Computed values

| Crystal | Space group | Functional | Remark | Result |
|---|---|---|---|---|
| Ag₃Mg₂PtO₆ | No. 12 | r²SCAN | may be too low, without LO-TO splitting | max. phonon frequency 650 cm-1 |
| trisilver phosphate | No. 164 | r2SCAN, harmonic | - | lowest zone-centre optical mode frequency calculated with r2SCAN (negative if imaginary) 32 cm-1; highest zone-centre mode frequency from r²SCAN, neglecting LO–TO splitting 1000 cm-1; min. cell-doubling phonon freq. (r2SCAN, imaginary as negative) 29 cm-1; r²SCAN minimum phonon frequency (negative if imaginary, otherwise set to 0) 0 cm-1; maximum phonon wavenumber at the r2SCAN level 1064 cm-1; average phonon frequency ⟨ω⟩ calculated with r2SCAN 343 cm-1 |